Q: What does HSE06 give for lithium zinc orthogermanate(110) [Pmn2₁, orthorhombic] (8.2 Å thin film)?
A: The surface EA is 2.23 eV.

Task: estimate the PBE0 result for O-site Cl neighboring Ga-site Mg (Cl_O–Mg_Ga) in monoclinic gallia.
Answer: charge-state transition level (+/0) referenced to the VBM 0.87 eV

Task: estimate the r²SCAN+rVV10 result for a HfSiS contact to zirconium diselenide monolayer.
Answer: unrelaxed work of separation W_sep 0.274 J m⁻², out-of-plane spacing between the 2D layer and the electrode 3.283 Å, WF of the contact 4.736 eV and vacuum level (VL) shift due to the added sheet 0.461 eV

Task: estimate the r²SCAN+rVV10 with HSE06 band edges result for Fm-3m MgO(100) on P63/mmc LaSeF(10-10).
Answer: valence band offset of MgO with respect to LaSeF -1.36 eV and conduction band offset of MgO with respect to LaSeF 2.89 eV

Task: estimate the r2SCAN result for B₂AsP [I-42d, tetragonal] (remark: signs depend on the cell's orientation).
Answer: ionic contribution to the Pockels coefficient r63 0.16 pm/V and ionic contribution to the Pockels coefficient r41 0.17 pm/V

Q: What does SCAN+rVV10 give for Ca₄SnGeSe₆ [C2/m, monoclinic]?
A: The hole effective mass (harmonic mean over directions) is 0.337 m₀.

Task: estimate the r²SCAN+rVV10 result for C₃₂H₃₀Cl₄N₄O₄ [P-1, triclinic].
Answer: mean atomic volume 10.4 Å³/atom

Task: estimate the r2SCAN result for a neutral Pd vacancy (V_Pd) in Heusler ScPd₂Al [Fm-3m, cubic] (under palladium-rich conditions).
Answer: energy of formation with atoms fixed at their unrelaxed positions 1.85 eV and net moment change 0.0 μ_B

Q: What does r2SCAN give for Ir₃Ga₄ [R-3m, rhombohedral]?
A: The ε″ (interband, 0.5 eV) is 34, the ε″ (interband, 0.75 eV) is 33, the ε″ (interband, 1 eV) is 31, the ε″ (interband, 1.25 eV) is 25, the ε″ (interband, 1.5 eV) is 19 and the ε″ (interband, 2 eV) is 16.

Task: estimate the r²SCAN+rVV10 result for TaNb₂VSe₈ [R3m, rhombohedral].
Answer: ρ × λ (worst axis) 912 ×10⁻¹⁶ Ω m² and current spin polarization 13 %

Task: estimate the r2SCAN result for LaCoIn₅ [P4/mmm, tetragonal].
Answer: rms vibrational amplitude of lanthanum along a single axis at T = 298 K 0.077 Å, rms vibrational amplitude of cobalt along a single axis at T = 298 K 0.088 Å and rms vibrational amplitude of indium along a single axis at T = 298 K 0.103 Å

Q: What does r²SCAN+rVV10 give for WNbRuCu [P2/m, monoclinic]?
A: The mean atomic volume is 14.6 Å³/atom.

Q: What does r²SCAN with HSE06 band edges give for a H interstitial defect (Hᵢ) in tetragonal yttrium oxide fluoride [P4/nmm, tetragonal] (under the most favorable growth conditions for the defect)?
A: The defect formation energy of the +1 charge state for EF at the valence band edge is -1.22 eV, the defect formation energy of the 0 charge state for EF at the valence band edge is 3.17 eV and the defect formation energy of the -1 charge state for EF at the valence band edge is 5.84 eV.

Task: estimate the PBEsol+DMFT at 600 K with a fixed double counting result for L21 Co₂FeAl.
Answer: percentage of magnetic-ion-derived states at the poorer edge of the DMFT gap Eg, reported as 0 if Eg is zero or set by a wide band 0.00 %

Task: estimate the r²SCAN+rVV10 result for Rb₂PtBrCl₃ [Amm2, orthorhombic].
Answer: me* 0.90 m₀

Task: estimate the r2SCAN result for HfPd₁₅Pb₄ [P4/mmm, tetragonal].
Answer: mean atomic volume 16.7 Å³/atom

Task: estimate the r2SCAN result for the (001) surface of Ag2Pd(SO4)2 [P-1] (ending in O over AgO).
Answer: directionally averaged tensile surface stress 0.5 N/m

Q: What does r2SCAN give for La₂Zn₄InSi₃ [P-4m2, tetragonal]?
A: The ρ × λ (worst axis) is 37.6 ×10⁻¹⁶ Ω m².

Task: estimate the r²SCAN+rVV10 result for Cs₂RbH₃ [I4/mmm, tetragonal].
Answer: m* of holes parallel to the (001) plane 0.76 m₀ and hole effective mass along the c axis 1.3 m₀

Task: estimate the r2SCAN result for BaPbGeO₄ [P2₁2₁2₁, orthorhombic].
Answer: incompressibility 53 GPa

Q: What does vdW-DF2 give for SnBi₄S₇ [P-3m1, trigonal]?
A: The minimum optical phonon frequency ω_min at the Γ point (imaginary modes negative) is 15.81 cm⁻¹.

Task: estimate the r²SCAN+U result for CoSn(BO₃)₂ [R-3, rhombohedral].
Answer: mean atomic volume 9.7 Å³/atom

Task: estimate the rev-vdW-DF2 result for Hg₃AsS₄Cl [P6₃mc, hexagonal].
Answer: mean atomic volume 24.5 Å³/atom

Q: What does HSE06 give for CuAg₃Hg₂Sn₂Te₈ [C2, monoclinic]?
A: The calculated band-gap energy is 0.29 eV.

Task: estimate the HSE06 result for Sm2O3 [P-3m1] (remark: 4f levels left out).
Answer: calculated minimum vertical gap between the valence and conduction bands 5.91 eV
Measurements on Sm2O3 (cubic, Ia-3) find a band gap of 5.0 eV.

Q: What does r2SCAN give for Ir3PdAl4 [P4/mmm]?
A: The ε″ (interband, 0.5 eV) is 108, the ε″ (interband, 0.75 eV) is 43, the ε″ (interband, 1 eV) is 26, the ε″ (interband, 1.25 eV) is 14, the ε″ (interband, 1.5 eV) is 14 and the ε″ (interband, 2 eV) is 11.

Q: What does r2SCAN give for TiAuIn [F-43m, cubic]?
A: The minimum gold–indium bond distance d_min is 2.72 Å and the minimum titanium–gold bond distance d_min is 2.72 Å.

Task: estimate the r²SCAN with HSE06 band edges result for Er on Ag's site in Ag2MgSiSe3S [Cm] (remark: further charges may be stable).
Answer: zero-phonon line energy E_ZPL for capture of a hole by the defect with charge 0 1.00 eV, lattice relaxation energy for hole capture by the 0 charge state 0.65 eV, mean phonon energy ħω for hole capture at q = 0 18 meV and crossing-point barrier for nonradiative multiphonon hole capture by the center in charge state 0 0.04 eV

Q: What does HSE06 + SOC give for hole-type charge carriers in CaAu₂F₁₂ [C2, monoclinic] (remark: The holes are so heavy that they may hop rather than move in bands, which the calculation assumes)?
A: The thermoelectric power at 600 K and a carrier density of 1e+18 cm⁻³ is 861 μV K⁻¹, the thermoelectric power at 600 K and a carrier density of 1e+19 cm⁻³ is 663 μV K⁻¹, the thermoelectric power at 600 K and a carrier density of 1e+20 cm⁻³ is 464 μV K⁻¹ and the thermoelectric power at 600 K and a carrier density of 1e+21 cm⁻³ is 263 μV K⁻¹.

Q: What does r2SCAN give for Mg₂NiIr₅B₂ [P4/mbm, tetragonal]?
A: The logarithmic derivative of the magnetic moment with respect to volume is 2.10 and the hydrostatic bulk modulus is 240 GPa.

Task: estimate the HSE06 result for Rb₂PaF₆ [P4₂/mnm, tetragonal].
Answer: largest magnitude of the magnetisation integrated over one Pa-centred atomic sphere 0.79 μ_B

Q: What does r²SCAN+rVV10 give for BiGaTe [Cm, monoclinic]?
A: The me* along b is 0.12 m₀, the electron m* (∥ c) is 0.33 m₀ and the conduction-band effective mass along the bc-plane normal is 0.53 m₀.